Simulation summary

Formula & Symmetry & System & Functional & Electronic heat capacity coefficient [mJ/(mol K²)] \\
\hline
orthorhombic CoNi2 & Immm, No. 71 & (001) surface, 7.3 Å thick film & PBEsol+DMFT & 77.97 \\
tetragonal ZrRhAs & P4/nmm, No. 129 & - & PBEsol+DMFT & 5.409 \\
tetragonal MgSc3Ru2 & P4/mmm, No. 123 & - & PBEsol+DMFT & 9.858 \\
trigonal TaWCo4 & P-3m1, No. 164 & (10-10) surface, 4.0 Å thick film & PBEsol+DMFT & 48.978 \\